{"formula": "Hg2SSe", "sg": "#156", "xc": "GGA-PBEsol", "remark": "doubtful", "cell volume [Å³]": 109.0, "number of formula units Z": 1}
{"formula": "NiMoP2", "sg": "#194", "xc": "GGA-PBEsol", "unit cell volume [Å³]": 105.0, "number of formula units Z": 2}
{"formula": "BaRuO4", "sg": "#141", "xc": "r²SCAN", "unit cell volume [Å³]": 411.1, "number of atoms in the cell": 24}
{"formula": "HfTaNb2C4", "sg": "P-6m2", "xc": "SevenNet-0 (machine-learned potential)", "volume of the unit cell (Z = 1) [Å³]": 109.7}
{"formula": "CdZnSe2", "sg": "#160", "xc": "PET-OMAD-S (machine-learned potential)", "cell volume (hexagonal axes) [Å³]": 302.3, "number of formula units Z": 3}
{"formula": "In3P2As", "sg": "I-4m2", "xc": "PET-OMat-S (machine-learned potential)", "conventional cell volume [Å³]": 329.8, "number of formula units Z": 2}
{"formula": "VPd2Zn", "sg": "#123", "xc": "HSE", "unit cell volume [Å³]": 55.67, "number of formula units Z": 1}
{"formula": "simple cubic Si", "xc": "r²SCAN+D3(BJ)", "volume of the unit cell [Å³]": 15.78, "number of atoms in the cell": 1}
{"formula": "SrCd2As2", "sg": "I4/mmm", "xc": "r²SCAN", "conventional cell volume (Z = 2) [Å³]": 252.7, "volume per atom [Å³]": 25.27}
{"formula": "D023-ZrGa3", "sg": "#139", "xc": "LDA", "conventional cell volume (16 atoms) [Å³]": 259.8, "volume per atom [Å³]": 16.24}
{"formula": "CuAu3Ga2Al2Te8", "sg": "#81", "xc": "r²SCAN", "conventional cell volume [Å³]": 469.4, "number of formula units Z": 1}
{"formula": "GdY2Sc2ZrO12", "sg": "P1", "xc": "r²SCAN", "conventional cell volume [Å³]": 435.6, "number of atoms in the cell": 36}
{"formula": "In2Al3P5", "sg": "#119", "xc": "r²SCAN+rVV10", "cell volume V [Å³]": 446.0, "number of formula units Z": 2}
{"formula": "NbTa2W3", "sg": "#10", "xc": "r²SCAN+SOC", "unit cell volume (Z = 1) [Å³]": 100.7, "volume per atom [Å³]": 16.78}
{"formula": "NiPd2Zn3", "sg": "P4/mmm", "xc": "r²SCAN", "cell volume [Å³]": 78.87, "number of formula units Z": 1}
{"formula": "MgB2GeN4", "sg": "#121", "xc": "PET-MAD-S 1.6 (machine-learned potential)", "unit cell volume [Å³]": 135.4, "number of formula units Z": 2}
{"formula": "Sc4InC2S", "sg": "#187", "xc": "LAK", "unit cell volume (8 atoms) [Å³]": 140.7}
{"formula": "2H-SnS2", "xc": "PBE+D3(BJ)", "unit cell volume [Å³]": 67.42, "number of atoms in the cell": 3, "volume per atom [Å³]": 22.47}
{"formula": "Al2VO4(PO4)", "sg": "#38", "xc": "r²SCAN", "cell volume (Z = 2) [Å³]": 245.3}
{"formula": "RbIn3I4", "sg": "#65", "xc": "vdW-DF3-opt1", "volume of the conventional unit cell (Z = 2) [Å³]": 672.1, "volume per atom [Å³]": 42.01}
{"formula": "Li2SbNbO6", "sg": "R3", "xc": "GGA-PBE", "volume of the unit cell (hexagonal axes) [Å³]": 322.1, "number of formula units Z": 3, "volume per atom [Å³]": 10.74}
{"formula": "NiSi", "sg": "#63", "xc": "r²SCAN", "volume of the unit cell [Å³]": 99.36, "number of formula units Z": 4, "volume per atom [Å³]": 12.42}
{"formula": "hcp Cd", "xc": "WC", "unit cell volume (2 atoms) [Å³]": 41.40}
{"formula": "Y2Ta3Ge4", "sg": "#14", "xc": "r²SCAN", "volume of the conventional unit cell [Å³]": 335.0, "number of formula units Z": 2}
{"formula": "YTiO", "sg": "#129", "xc": "TM", "cell volume (6 atoms) [Å³]": 92.19, "volume per atom [Å³]": 15.37}
{"formula": "Cd2Be2SeTe3", "sg": "#156", "xc": "SCAN+rVV10", "conventional cell volume [Å³]": 213.4, "number of formula units Z": 1, "volume per atom [Å³]": 26.67}
{"formula": "TiNb3C2As2", "sg": "#156", "xc": "r²SCAN", "unit cell volume [Å³]": 112.5, "number of atoms in the cell": 8, "volume per atom [Å³]": 14.07}
{"formula": "NaLa2RuO6", "sg": "P21/c", "xc": "r²SCAN", "cell volume [Å³]": 265.8, "number of atoms in the cell": 20}
{"formula": "SiGe3N4O2", "sg": "#1", "xc": "GGA-PBEsol", "conventional cell volume [Å³]": 133.5, "number of formula units Z": 1}
{"formula": "YMo3O6", "sg": "#146", "xc": "r²SCAN+U", "conventional cell volume (hexagonal axes, 30 atoms) [Å³]": 380.4, "volume per atom [Å³]": 12.68}
{"formula": "Ba2HfZrO6", "sg": "#123", "xc": "GGA-PBEsol", "unit-cell volume [Å³]": 145.3, "number of formula units Z": 1}
{"formula": "MoTiSi3C5", "sg": "#156", "xc": "OFR2", "volume of the conventional unit cell [Å³]": 114.3, "number of formula units Z": 1, "volume per atom [Å³]": 11.43}